- Sr5Au2 (space group C2/c): DFT-r2SCAN volume 39.3 Å³/atom
- Mo2Se3S (space group P-6m2): r2SCAN+rVV10 volume 20.0 Å³/atom
- Sr2PtAl (space group #38): DFT-r2SCAN volume 30.0 Å³/atom
- Sc6AlGaO (space group P42/mmc): SevenNet-0 (machine-learned potential) volume 18.5 Å³/atom
- Ba2BiScO6 (space group Fm-3m): DFT-r2SCAN volume 14.7 Å³/atom
- TlGaSSe (space group #12), +3% strain applied along the [100] axis: r2SCAN+rVV10 volume 24.3 Å³/atom
- CaAgPdF6 (space group #15): DFT-r2SCAN volume 15.1 Å³/atom
- Cu6TaNbS8 (space group P-4m2): DFT-r2SCAN volume 20.7 Å³/atom
- CaPt (space group P63/mmc): DFT-r2SCAN volume 24.1 Å³/atom
- LaMoN3 (space group C2/c): DFT-r2SCAN volume 16.3 Å³/atom
- Sc2MgGeP4 (space group #6): r2SCAN+rVV10 volume 20.1 Å³/atom
- Fe2RuB3 (space group R32): PET-OMat-S (machine-learned potential) volume 8.8 Å³/atom